Computed values

intermetallic NdNiIn4 (space group No. 63), (112) face / r2SCAN (remark: on (112), O next to In and Nd, H to Nd and Ni) / energy of H2O's fragments side by side in r2SCAN -1.41 eV
intermetallic HfZrIr (space group No. 69), (311) face / r2SCAN (remark: on (311), O next to Hf and Zr, H to Hf and Ir) / energy of H2O's fragments side by side in r2SCAN -3.36 eV